crystal & space group & system & method & result \\
\hline
anti-rutile Ti2N & - & (110) plane strained biaxially by -3% & PBEsol+DMFT & electronic specific heat coefficient 4.059 mJ/(mol K²) \\
BaCu4As2 & R-3m & - & r²SCAN & formation energy relative to the convex hull 47 meV per atom; cohesive energy Ec 3.73 eV atom⁻¹; N(EF) 0.22 per eV per atom; unrenormalised electronic heat capacity coefficient 3.71 mJ/(mol K²); crystallographic density Dx 7.18 g/cm^3 \\
AlNi2O4 & No. 74 & - & r2SCAN+U & formation energy relative to the convex hull 55 meV per atom; N(EF) 0.17 per eV per atom; unrenormalised electronic heat capacity coefficient 2.80 mJ/(mol K²); crystallographic density Dx 5.19 g/cm^3 \\
Ga3Ag & No. 221 & - & r²SCAN & formation energy relative to the convex hull 147 meV per atom; cohesive energy Ec 2.70 eV atom⁻¹; N(EF) 0.41 per eV per atom; unrenormalised electronic heat capacity coefficient 3.84 mJ/(mol K²); crystallographic density Dx 7.45 g/cm^3 \\
FeLa3Si3 & No. 12 & - & r²SCAN & formation energy relative to the convex hull 54 meV per atom; cohesive energy Ec 4.99 eV atom⁻¹; N(EF) 0.49 per eV per atom; unrenormalised electronic heat capacity coefficient 7.98 mJ/(mol K²); crystallographic density Dx 5.56 g/cm^3 \\
Ru2ScSi2 & No. 139 & - & PBEsol+DMFT & electronic specific heat coefficient 6.390 mJ/(mol K²) \\
SnZrS2 & No. 194 & - & r²SCAN & formation energy relative to the convex hull 132 meV per atom; cohesive energy Ec 4.93 eV atom⁻¹; N(EF) 0.34 per eV per atom; unrenormalised electronic heat capacity coefficient 3.20 mJ/(mol K²); crystallographic density Dx 4.81 g/cm^3; energy of formation including the spin-orbit interaction -1.209 eV atom⁻¹ \\
IrAsS4 & C2/m & - & r2SCAN+rVV10 & constant-volume heat capacity (Cv, 50 K) 19.8 J/(mol K); constant-volume heat capacity (Cv, 100 K) 60.6 J/(mol K); constant-volume heat capacity (Cv, 200 K) 112.8 J/(mol K); constant-volume heat capacity (Cv, 298 K) 130.8 J/(mol K); constant-volume heat capacity (Cv, 600 K) 144.6 J/(mol K); constant-volume heat capacity (Cv, 1000 K) 147.6 J/(mol K) \\